DFT results

| Crystal | Space group | Case | Method | Remark | Result |
|---|---|---|---|---|---|
| cesium sodium manganese fluoride Cs₂NaMnF₆ | No. 12 | - | r2SCAN+U | - | C11 64.3 GPa; C12 25.1 GPa; C13 23.8 GPa; C22 63.0 GPa; C23 23.6 GPa; C33 67.0 GPa |
| Rb2UO2Cl4·2H2O | P-1 | electrons | r2SCAN + SOC | The electrons are so heavy that they may hop rather than move in bands, which the calculation assumes | thermopower at 900 K for a doping level of 1e+18 cm⁻³ -784 uV/K; thermopower at 900 K for a doping level of 1e+19 cm⁻³ -586 uV/K; thermopower at 900 K for a doping level of 1e+20 cm⁻³ -387 uV/K; thermopower at 900 K for a doping level of 1e+21 cm⁻³ -182 uV/K |
| copper scandium telluride CuScTe₂ | No. 122 | - | LDA | - | electron effective mass 1.39 m₀ |
| ruthenium indium silicide Ru₅InSi₄ | No. 123 | - | r2SCAN | - | C11 480 GPa; C12 125 GPa; C13 139 GPa; C33 381 GPa; C44 53.2 GPa; C66 81.3 GPa |